* Ba2SbI in Fm-3m: r²SCAN conventional cell volume 626.6 Å³, number of formula units Z 4
* TaW2Mo in F-43m: GGA-PBEsol conventional cell volume 255.8 Å³, number of formula units Z 4
* geikielite (MgTiO3) in R-3: rigid-ion Morse (force field) conventional cell volume (hexagonal axes, Z = 6) 317.1 Å³
* KAgS2 in P4/mbm: HSEsol conventional cell volume (8 atoms) 193.3 Å³
* Ag2ZnSnTe4 in I-4: r2SCAN+rVV10 conventional cell volume (16 atoms) 505.3 Å³
* Lu2S3O in Cm: GGA-PBEsol conventional cell volume 230.5 Å³, number of formula units Z 2, volume per atom 19.21 Å³
* BeB2O4 in R-3: r²SCAN conventional cell volume (hexagonal axes) 894.6 Å³, number of formula units Z 18
* ErPtZn in Pnma: r²SCAN conventional cell volume 226.0 Å³, number of atoms in the cell 12, volume per atom 18.83 Å³
* Ni2AgSi in Fm-3m: r²SCAN conventional cell volume 196.7 Å³, number of formula units Z 4
* Nb3MoS8 in R3m: HSE06+D3(BJ) conventional cell volume (hexagonal axes) 632.5 Å³, number of atoms in the cell 36
* CaLa2Mg in P4/mmm: r²SCAN conventional cell volume (Z = 1) 143.4 Å³
* Ba2SrScO6 in Fm-3m: GGA-PBEsol conventional cell volume 658.7 Å³, number of formula units Z 4, volume per atom 16.47 Å³
* CdZnTe2 in I-42d: r2SCAN+rVV10 conventional cell volume 498.7 Å³, number of formula units Z 4
* Ni2AuIn2 in P4/mbm: GGA-PBEsol conventional cell volume 157.1 Å³, number of atoms in the cell 10, volume per atom 15.71 Å³
* Rb2LuSbTe4 in P2/m: GGA-PBEsol conventional cell volume 285.2 Å³, number of formula units Z 1, volume per atom 35.65 Å³
* AgAsF4 in P4/mmm: GGA-PBEsol conventional cell volume (6 atoms) 77.81 Å³, volume per atom 12.97 Å³
* ZrTa2C2 in Fddd: r²SCAN conventional cell volume 1095 Å³, number of formula units Z 16
* barium metasilicate in Pnma: r²SCAN conventional cell volume 321.6 Å³, number of atoms in the cell 20
* Mn2FeZn in P4/mmm: PET-OMat-S (machine-learned potential) (remark: doubtful: it relaxed to a cell whose proportions differ from the given one's by over 8%) conventional cell volume (4 atoms) 50.06 Å³, volume per atom 12.52 Å³
* Ga3PSe3 in Pmn2_1: r²SCAN conventional cell volume 332.6 Å³, number of formula units Z 2
* Zn4S3O in P6_3mc: r²SCAN conventional cell volume (16 atoms) 277.7 Å³
* rubidium hexafluoroarsenate in R-3: LDA conventional cell volume (hexagonal axes) 317.3 Å³, number of atoms in the cell 24, volume per atom 13.22 Å³
* HfZrTi2N4 in C2/m: r²SCAN conventional cell volume 171.2 Å³, number of atoms in the cell 16
* strontium iron tungstate in P2_1/c: r²SCAN conventional cell volume (Z = 2) 247.4 Å³
* aluminum thiophosphate in P-42c: r2SCAN+D3(BJ) conventional cell volume (12 atoms) 286.3 Å³
* Ti4WRu3 in P4/mmm: HSE conventional cell volume (Z = 1) 117.3 Å³
* Ca10Si3O12(SO4)3F2 in P-6: r²SCAN conventional cell volume (42 atoms) 530.0 Å³, volume per atom 12.62 Å³
* hexagonal magnesium boron nitride: PET-OMat-S (machine-learned potential) conventional cell volume 177.3 Å³, number of formula units Z 2, volume per atom 12.67 Å³
* Ba2Ru4Ge2AsP in Amm2: PET-OMAD-S (machine-learned potential) conventional cell volume 401.8 Å³, number of formula units Z 2, volume per atom 20.09 Å³
* Au3AgCu2 in P4/mmm: r²SCAN conventional cell volume 92.79 Å³, number of formula units Z 1, volume per atom 15.47 Å³
* Pb2MgS2Se in P3m1: PBE+U conventional cell volume (Z = 1) 149.1 Å³
* K2AuTlI6 in P4/mmm: SevenNet-0 (machine-learned potential) conventional cell volume (10 atoms) 446.2 Å³, volume per atom 44.62 Å³